DFT results

When Zr3Ni2Zn (space group Fd-3m) is calculated with r2SCAN, the volume of the conventional unit cell is 1616 Å³, the number of atoms in the cell is 96 and the volume per atom is 16.83 Å³.
When Mo2W2PdPt7 (space group #25) is calculated with PBEsol, the volume of the conventional unit cell (Z = 1) is 178.5 Å³ and the volume per atom is 14.87 Å³.
When CsTlO (space group #156) is calculated with r2SCAN+rVV10, the volume of the conventional unit cell is 78.24 Å³ and the number of atoms in the cell is 3.
When Bi24V2O41 (space group #16) is calculated with HSE06, the volume of the conventional unit cell is 1099 Å³ and the number of atoms in the cell is 67.